Crystal	Space group	Functional	Result
Ga5P3Te2S	Pmm2	r2SCAN	mh* (∥ a) 0.22 m₀; hole eff. mass (c direction) 0.83 m₀; b-axis hole effective mass 45 m₀
C₁₆H₄N₂S₂F₆	P1̄	r2SCAN+rVV10	hole effective mass mh* at 38° from the (100) normal 5.0 m₀; hole mass along an axis tilted 25° from [101̄] 9.4 m₀
Li₂V₂Se₃S	P3m1	r2SCAN	valence-band hole effective mass within the ab plane 1.7 m₀
Rb₂Li₂ZrSe₄	C2/m	r2SCAN+rVV10	b-axis hole effective mass 0.32 m₀; effective mass of holes at 2° to the a-axis 1.3 m₀; hole effective mass at 2° from the c* axis 38 m₀
BaCaSe₂	R3̄m	r2SCAN+rVV10	valence-band hole effective mass within the ab plane 0.85 m₀; hole eff. mass (c direction) 0.61 m₀
CaSnIrO₆	P3̄1c	r2SCAN	valence-band hole effective mass within the ab plane 2.4 m₀; hole eff. mass (c direction) 10 m₀
CsMnF₄	P4/n	r2SCAN+U	valence-band hole effective mass within the ab plane 3.4 m₀; hole eff. mass (c direction) 6.8 m₀
C4H2ClF6N3O	P-1	r2SCAN+rVV10	effective mass of holes at 11° to the a-axis 25 m₀